crystal, symmetry, functional, result
GaRuSbO6, P42nm, DFT-r2SCAN, gallium 4s occupation number per atom 0.5; normalized first moment of the occupied Ga 4s projected density of states about the VBM -7.24 eV; gallium 4p occupation number per atom 0.7; normalized first moment of the occupied Ga 4p projected density of states about the VBM -5.35 eV; ruthenium 4d occupation number per atom 5.8; normalized first moment of the occupied Ru 4d projected density of states about the VBM -3.29 eV
NiPd2S2, Ibam, DFT-r2SCAN, CIELAB lightness L* 80; colour parameter a* 2; CIELAB b* -2; CIELAB chroma C* 2